{"formula": "La4Ag3In2", "sg": "C2/m", "xc": "DFT (r2SCAN)", "remark": "metallic, and in good metals electrons carry most of the heat", "Pugh ratio (K/G)": 2.76, "compressional wave velocity [km s⁻¹]": 3.10, "shear wave velocity [km s⁻¹]": 1.53, "average sound velocity [km s⁻¹]": 1.72, "Debye temperature T_D [K]": 169, "κ_min [W/(m·K)]": 0.37}
{"formula": "Ni5Al2Si", "sg": "Pbam", "xc": "DFT (r2SCAN)", "remark": "metallic, and in good metals electrons carry most of the heat", "Pugh ratio (K/G)": 2.83, "compressional wave velocity [km s⁻¹]": 6.43, "shear wave velocity [km s⁻¹]": 3.15, "average sound velocity [km s⁻¹]": 3.54, "Debye temperature T_D [K]": 473, "κ_min [W/(m·K)]": 1.4}
{"formula": "ScTi2Co2", "sg": "I4/mmm", "xc": "DFT (r2SCAN)", "remark": "metallic, and in good metals electrons carry most of the heat", "Pugh ratio (K/G)": 3.48, "compressional wave velocity [km s⁻¹]": 5.94, "shear wave velocity [km s⁻¹]": 2.71, "average sound velocity [km s⁻¹]": 3.05, "Debye temperature T_D [K]": 362, "κ_min [W/(m·K)]": 1.0}
{"formula": "tetragonal Ir4Ni", "sg": "No. 87", "xc": "DFT (r2SCAN)", "remark": "metallic, and in good metals electrons carry most of the heat", "Pugh ratio (K/G)": 1.81, "compressional wave velocity [km s⁻¹]": 5.38, "shear wave velocity [km s⁻¹]": 3.03, "average sound velocity [km s⁻¹]": 3.38, "Debye temperature T_D [K]": 421, "κ_min [W/(m·K)]": 1.1}
{"formula": "Zr4N3S", "sg": "P63/mmc", "xc": "DFT (r2SCAN)", "remark": "metallic, and in good metals electrons carry most of the heat", "Pugh ratio (K/G)": 1.67, "compressional wave velocity [km s⁻¹]": 7.62, "shear wave velocity [km s⁻¹]": 4.40, "average sound velocity [km s⁻¹]": 4.89, "Debye temperature T_D [K]": 612, "κ_min [W/(m·K)]": 1.6}
{"formula": "cubic B12Pu", "sg": "No. 225", "xc": "DFT (r2SCAN)", "Pugh ratio (K/G)": 0.99, "compressional wave velocity [km s⁻¹]": 9.40, "shear wave velocity [km s⁻¹]": 6.16, "average sound velocity [km s⁻¹]": 6.75, "Debye temperature T_D [K]": 1003, "κ_min [W/(m·K)]": 3.0}
{"formula": "monoclinic F8Lu2Ra", "sg": "No. 12", "xc": "DFT (r2SCAN)", "Pugh ratio (K/G)": 2.22, "compressional wave velocity [km s⁻¹]": 4.42, "shear wave velocity [km s⁻¹]": 2.34, "average sound velocity [km s⁻¹]": 2.62, "Debye temperature T_D [K]": 324, "κ_min [W/(m·K)]": 0.88}
{"formula": "BaMg2AgGa", "sg": "I4mm", "xc": "DFT (r2SCAN)", "remark": "metallic, and in good metals electrons carry most of the heat", "Pugh ratio (K/G)": 2.73, "compressional wave velocity [km s⁻¹]": 3.56, "shear wave velocity [km s⁻¹]": 1.77, "average sound velocity [km s⁻¹]": 1.98, "Debye temperature T_D [K]": 199, "κ_min [W/(m·K)]": 0.45}
{"formula": "rhombohedral MgN2Ti", "sg": "No. 166", "xc": "DFT (r2SCAN)", "Pugh ratio (K/G)": 1.28, "compressional wave velocity [km s⁻¹]": 10.2, "shear wave velocity [km s⁻¹]": 6.32, "average sound velocity [km s⁻¹]": 6.97, "Debye temperature T_D [K]": 971, "κ_min [W/(m·K)]": 2.8}
{"formula": "La3CrN5", "sg": "I4/mcm", "xc": "DFT (r2SCAN)", "Pugh ratio (K/G)": 1.93, "compressional wave velocity [km s⁻¹]": 5.95, "shear wave velocity [km s⁻¹]": 3.29, "average sound velocity [km s⁻¹]": 3.67, "Debye temperature T_D [K]": 445, "κ_min [W/(m·K)]": 1.2}
{"formula": "CaGaSb", "sg": "Pnma", "xc": "r2SCAN+rVV10", "Pugh ratio (K/G)": 1.70, "compressional wave velocity [km s⁻¹]": 4.12, "shear wave velocity [km s⁻¹]": 2.37, "average sound velocity [km s⁻¹]": 2.63, "Debye temperature T_D [K]": 259, "κ_min [W/(m·K)]": 0.54}
{"formula": "monoclinic Au8GaZn2", "sg": "No. 12", "xc": "DFT (r2SCAN)", "remark": "metallic, and in good metals electrons carry most of the heat", "Pugh ratio (K/G)": 6.38, "compressional wave velocity [km s⁻¹]": 3.06, "shear wave velocity [km s⁻¹]": 1.10, "average sound velocity [km s⁻¹]": 1.25, "Debye temperature T_D [K]": 145, "κ_min [W/(m·K)]": 0.44}
{"formula": "triclinic C3H16Cd2N2O14S3", "sg": "No. 2", "xc": "r2SCAN+rVV10", "Pugh ratio (K/G)": 2.09, "compressional wave velocity [km s⁻¹]": 4.20, "shear wave velocity [km s⁻¹]": 2.27, "average sound velocity [km s⁻¹]": 2.53, "Debye temperature T_D [K]": 362, "κ_min [W/(m·K)]": 1.1}
{"formula": "tetragonal FeIr4Rh2Ru", "sg": "No. 123", "xc": "DFT (r2SCAN)", "remark": "metallic, and in good metals electrons carry most of the heat", "Pugh ratio (K/G)": 1.75, "compressional wave velocity [km s⁻¹]": 5.67, "shear wave velocity [km s⁻¹]": 3.23, "average sound velocity [km s⁻¹]": 3.59, "Debye temperature T_D [K]": 446, "κ_min [W/(m·K)]": 1.2}
{"formula": "C2H5Li2NO6S", "sg": "Pna21", "xc": "r2SCAN+rVV10", "Pugh ratio (K/G)": 2.25, "compressional wave velocity [km s⁻¹]": 5.36, "shear wave velocity [km s⁻¹]": 2.83, "average sound velocity [km s⁻¹]": 3.16, "Debye temperature T_D [K]": 454, "κ_min [W/(m·K)]": 1.4}
{"formula": "h-InO3Tb", "xc": "DFT (r2SCAN)", "Pugh ratio (K/G)": 2.49, "compressional wave velocity [km s⁻¹]": 5.71, "shear wave velocity [km s⁻¹]": 2.92, "average sound velocity [km s⁻¹]": 3.27, "Debye temperature T_D [K]": 403, "κ_min [W/(m·K)]": 1.1}